Simulation summary

compound, space group, theory, density [g/cm³], energy above competing phases [meV/atom], cohesive energy [eV/atom], states at Fermi level [per eV per atom]
4H-BaRhO3, P63/mmc, r2SCAN meta-GGA, 6.94, 15, 5.05, 0.49